First-principles data

Calculations on Fe5Ta (F-43m) with r²SCAN yield a reflectivity at 450 nm of 50 %, a reflectivity at 550 nm of 62 %, a reflectivity at 633 nm of 61 % and a reflectivity at 650 nm of 61 %.

Calculations on Zn3SeTe2 (C222) ((001) plane strained biaxially by +1.5%) with HSE06 yield a calculated direct band gap of 0.993 eV, a hole eff. mass (directional harmonic avg.) of 0.278 m0, a strain energy E_s of 2.882 meV per atom and an average in-plane stress (σ_xx + σ_yy)/2 (tensile > 0) of 1.364 GPa.

With a learned potential, we obtain for amorphous Ge38S29.4Si16Te16.6 a mass density (ρ) of 3.625 g/cm^3, a total atomic number density of 34.840 atoms/nm³ and a mean number of nearest neighbours per atom of 3.092.

With LDA, we obtain for ordered KBr0.2I0.8 (I4/mmm) a hole eff. mass (directional harmonic avg.) of 1.169 m0.

With r²SCAN, we obtain for Tl3YP2O8 (P-3m1) an electric field gradient V_zz at Y of 1.58 ×10²¹ V/m², an yttrium electric field gradient (EFG) asymmetry parameter of 0.00, an electric field gradient V_zz at P of -1.80 ×10²¹ V/m² and a phosphorus electric field gradient (EFG) asymmetry parameter of 0.00.

Calculations on ZrSn3Se8 (P2/m) (on the lattice of VSn3Se8) with rVV10 yield a DOS near E_F (about ±0.4 eV) of 0.320 states/eV per atom.

With HSEsol, we obtain for MgHgZn2Te4 (Cm) a calculated electronic band gap of 1.36 eV.

With r2SCAN+SOC, we obtain for n-type conduction in SnKAs (P6_3mc) (remark: The undoped crystal's own electrons and holes change the coefficient by 10 μV/K or more up to 10¹⁸ per cm³ at 900 K, and the second set's often at heavier doping and lower temperature too. Those values hang on the gap, and on giving electrons and holes the same relaxation time. r2SCAN usually makes a gap too narrow. HSE06 gives these bands a gap of 0.87 eV) a S (600 K, doping 1e+18 cm⁻³) of -435 μV/K, a S (600 K, doping 1e+19 cm⁻³) of -278 μV/K, a S (600 K, doping 1e+20 cm⁻³) of -189 μV/K and a S (600 K, doping 1e+21 cm⁻³) of -79 μV/K.

Calculations on low-temperature clinopyroxene VLiSi2O6 with r2SCAN+U yield an electric field gradient V_zz at Li of -0.096 ×10²¹ V/m², a lithium electric field gradient (EFG) asymmetry parameter of 0.55, an absolute value of the nuclear quadrupole coupling constant of lithium of 0.093 MHz, a highest-frequency Li NQR line of 0.049 MHz, an electric field gradient V_zz at V of -8.26 ×10²¹ V/m² and a vanadium electric field gradient (EFG) asymmetry parameter of 0.03.

Calculations on Pb2CdUO6 (P21/c) with r²SCAN yield a hole effective mass m_h* at 10° from the (100) normal of 1.3 m0, a hole band mass in a direction inclined at 10° to [001] of 1.4 m0 and an effective mass of holes in the b direction of 1.8 m0.

With r²SCAN, we obtain for BiZr2Sc (Cmcm) a worst-axis ρ_0λ of 30.6 ×10⁻¹⁶ Ω m².

With PET-OMat-S (machine-learned potential), we obtain for Pd2Ir (Pnma) a lowest ω_opt(Γ) (< 0 if imaginary) of 66.40 cm-1.